Simulation summary

1. trigonal Ba2Sb2Se5 (P-3m1): r2SCAN+rVV10 (remark: the crystal is unstable) reaction energy for release of solid selenium 0.14 eV per Se atom